DFT results

r2SCAN meta-GGA run on perovskite KMgF₃ finished: CBM effective mass = 0.53 mₑ
r2SCAN meta-GGA run on Mg₄CdS₅ (space group #119), for T = 600 K finished: cubic anharmonic force as a percentage of the harmonic force at classical thermal displacements = 29, percent of heat-carrying phonon scattering due to four-phonon processes = 22, Wigner coherence term as a percentage of total κ_L = 4
r²SCAN+rVV10 run on amorphous Al₂O₃-HfO₂-WO₃ (30.7 mol% Al₂O₃ and 22.2 mol% WO₃, balance HfO₂) (remark: a learned potential made the glass) finished: average Al Born effective charge Z* = 3.01 e, average Hf Born effective charge Z* = 4.88 e, average O Born effective charge Z* = -2.13 e, average W Born effective charge Z* = 5.59 e
r2SCAN meta-GGA run on MoCrAs₂ (space group #44) finished: formation enthalpy = -0.21 eV per atom